{"formula": "Ag7CuGa8Se8S8", "sg": "P1", "xc": "r²SCANh", "total magnetic moment per formula unit [μB]": 0.00}
{"formula": "C10H18CuN4O14P4", "sg": "P-1", "xc": "r²SCAN+rVV10", "total magnetic moment per formula unit [μB]": 1.00}
{"formula": "CaN2Ta", "sg": "R-3m", "xc": "r²SCAN+rVV10", "total magnetic moment per formula unit [μB]": 0.00}
{"formula": "CaN2Ti", "sg": "R-3m", "xc": "DFT (PBE)", "total magnetic moment per formula unit [μB]": 0.00}
{"formula": "BCaNaO3", "sg": "P63/mmc", "xc": "r2SCAN meta-GGA", "total magnetic moment per formula unit [μB]": 0.00}
{"formula": "Cl4HMn", "sg": "C2/c", "xc": "r²SCAN+U+rVV10", "total magnetic moment per formula unit [μB]": 0.00}
{"formula": "CdF4V", "sg": "P21/c", "xc": "r2SCAN meta-GGA", "remark": "the magnetic order is undecided", "total magnetic moment per formula unit [μB]": 3.0}
{"formula": "CsF2NbO2", "sg": "Amm2", "xc": "r2SCAN meta-GGA", "total magnetic moment per formula unit [μB]": 0.00}
{"formula": "B4Cd4Hf3", "sg": "R-3m", "xc": "r2SCAN meta-GGA", "total magnetic moment per formula unit [μB]": 0.00}
{"formula": "Mn2HfO6", "sg": "P-31m", "xc": "r2SCAN meta-GGA", "total magnetic moment per formula unit [μB]": 0.00}
{"formula": "BaFeO6Te", "sg": "P312", "xc": "r²SCAN+U", "total magnetic moment per formula unit [μB]": 4.00}
{"formula": "BaMgNa2O8P2", "sg": "P-3", "xc": "r2SCAN meta-GGA", "total magnetic moment per formula unit [μB]": 0.00}
{"formula": "two-layer pseudowollastonite (CaO3Si)", "xc": "HSE06 hybrid DFT", "total magnetic moment per formula unit [μB]": 0.00}
{"formula": "Cs2SnTe5", "sg": "I4/mcm", "xc": "r²SCAN+rVV10", "total magnetic moment per formula unit [μB]": 0.00}
{"formula": "FeMn5Ni8Pt2", "sg": "P-1", "xc": "r2SCAN meta-GGA", "remark": "another spin order may be lower", "total magnetic moment per formula unit [μB]": 28.6}
{"formula": "CaO3V", "sg": "R-3c", "xc": "DFT (PBEsol)", "total magnetic moment per formula unit [μB]": 0.00}
{"formula": "Cu3Ni5", "sg": "Cmmm", "xc": "HSE12s", "total magnetic moment per formula unit [μB]": 5.10}
{"formula": "CoCu2", "sg": "P-3m1", "xc": "DFT (PBE)", "total magnetic moment per formula unit [μB]": 1.55}
{"formula": "Co2Lu3Sc", "sg": "Fd-3m", "xc": "DFT (PBE)", "total magnetic moment per formula unit [μB]": 0.00}
{"formula": "AlB4BeMn4", "sg": "Immm", "xc": "r2SCAN meta-GGA", "total magnetic moment per formula unit [μB]": 0.00}
{"formula": "LaNiO2", "sg": "P4/mmm", "xc": "BLYP", "remark": "in its own antiferromagnetic order", "total magnetic moment per formula unit [μB]": 0.00}
{"formula": "low-temperature Ir2LaSi2", "xc": "r2SCAN meta-GGA", "total magnetic moment per formula unit [μB]": 0.00}
{"formula": "AlSiTe", "sg": "R-3m", "xc": "r2SCAN meta-GGA", "total magnetic moment per formula unit [μB]": 0.00}
{"formula": "Co2HfSc", "sg": "Fm-3m", "xc": "r2SCAN meta-GGA", "total magnetic moment per formula unit [μB]": 1.14}
{"formula": "Al3MnTa2", "sg": "P63/mmc", "xc": "r2SCAN meta-GGA", "total magnetic moment per formula unit [μB]": 0.00}
{"formula": "BiIO2Pb", "sg": "Cmcm", "xc": "DFT (PBE)", "total magnetic moment per formula unit [μB]": 0.00}
{"formula": "CoMnSe2", "sg": "Cm", "xc": "r²SCAN+rVV10", "total magnetic moment per formula unit [μB]": 0.00}
{"formula": "BaBe4F10", "sg": "I-4", "xc": "r²SCAN+rVV10", "total magnetic moment per formula unit [μB]": 0.00}
{"formula": "Br6CuTc", "sg": "C2/m", "xc": "r²SCAN+rVV10", "total magnetic moment per formula unit [μB]": 0.00}
{"formula": "CoSbSe", "sg": "P2/m", "xc": "r2SCAN meta-GGA", "total magnetic moment per formula unit [μB]": 0.20}
{"formula": "Mn2PtPdNi2", "sg": "P4/mmm", "xc": "vdW-DF-cx", "remark": "another spin order may be lower", "total magnetic moment per formula unit [μB]": 8.98}
{"formula": "H4HgRb2", "sg": "Fddd", "xc": "r2SCAN meta-GGA", "total magnetic moment per formula unit [μB]": 0.00}